Task: estimate the r2SCAN result for AgAl3O5 in C2/m.
Answer: unit cell volume 1138 Å³ and number of formula units Z 12

Task: estimate the r2SCAN result for NaLa2TlTe4 in P2/m.
Answer: volume of the conventional unit cell (Z = 1) 295.7 Å³

Task: estimate the GFN1-xTB (tight binding) result for SbGa7PAs7 in Cm.
Answer: unit cell volume 750.5 Å³ and number of atoms in the cell 32

Q: What does PBEsol give for SnHfSi2O8 in P3m1?
A: The unit cell volume (12 atoms) is 265.5 Å³ and the volume per atom is 22.13 Å³.

Task: estimate the r2SCAN+rVV10 result for RbLi2PuI6 in R3.
Answer: unit cell volume (hexagonal axes) 1146 Å³ and number of atoms in the cell 30

Task: estimate the r2SCAN+U result for Li3CrO4 in P2/c.
Answer: volume of the unit cell (Z = 2) 131.8 Å³

Q: What does PET-MAD-S 1.6+D3(BJ) (machine-learned potential) give for ICl3F12 in Cm?
A: The conventional cell volume is 485.2 Å³, the number of formula units Z is 2 and the volume per atom is 15.16 Å³.

Task: estimate the PET-OMat-S (machine-learned potential) result for TaNbC2 in P-6.
Answer: unit cell volume 147.9 Å³ and number of formula units Z 3

Q: What does PET-OMAD-S (machine-learned potential) give for Mg2GaAl2 in P2/m?
A: The volume of the conventional unit cell (Z = 1) is 92.16 Å³.

Task: estimate the r2SCAN result for BaInGeH in P3m1.
Answer: cell volume V 95.80 Å³, number of formula units Z 1 and volume per atom 23.95 Å³

Task: estimate the PBE+U result for CdFeNb2O7 in Ima2.
Answer: cell volume V 584.3 Å³ and number of atoms in the cell 44

Task: estimate the MACE-MPA-0 (machine-learned potential) result for Ga4AlSb5 in Imm2.
Answer: unit cell volume 596.4 Å³ and number of formula units Z 2

Task: estimate the MACE-MPA-0 (machine-learned potential) result for Cr3Mo in Fm-3m.
Answer: cell volume V 207.3 Å³, number of formula units Z 4 and volume per atom 12.96 Å³

Q: What does r2SCAN give for Gd3GaO in Pm-3m?
A: The conventional cell volume (5 atoms) is 108.1 Å³.

Q: What does HSE06 give for In2Ga2SbAs3 in Cm?
A: The unit cell volume (16 atoms) is 433.2 Å³.

Q: What does HSE12s give for MgInCu3Ag in R3m?
A: The cell volume (hexagonal axes) is 290.4 Å³ and the number of formula units Z is 3.

Q: What does r2SCAN give for T2 phase W5SiB2?
A: The unit-cell volume (Z = 4) is 403.5 Å³.

Q: What does PBEsol give for In3AlN2Sb2 in Cm?
A: The volume of the unit cell is 349.9 Å³ and the number of formula units Z is 2.

Task: estimate the r2SCAN+rVV10 result for Sm3BiO6 in Ia-3.
Answer: unit-cell volume 1315 Å³ and number of formula units Z 8

Q: What does SevenNet-0 (machine-learned potential) give for rock-salt PbSe in Fm-3m?
A: The cell volume V is 241.0 Å³ and the number of atoms in the cell is 8.

Q: What does r2SCAN+rVV10 give for Ge3As3Te2 in R-3m?
A: The volume of the unit cell (hexagonal axes, 48 atoms) is 1216 Å³ and the volume per atom is 25.33 Å³.

Task: estimate the r2SCAN result for WTi2VC4 in R3m.
Answer: volume of the conventional unit cell (hexagonal axes, 24 atoms) 237.0 Å³ and volume per atom 9.873 Å³

Task: estimate the r2SCAN result for MoRh2Al3 in P4/mmm.
Answer: unit cell volume 83.01 Å³ and number of atoms in the cell 6

Task: estimate the PBEsol result for Ta4AlW5 in P4/mmm.
Answer: cell volume 162.7 Å³, number of atoms in the cell 10 and volume per atom 16.27 Å³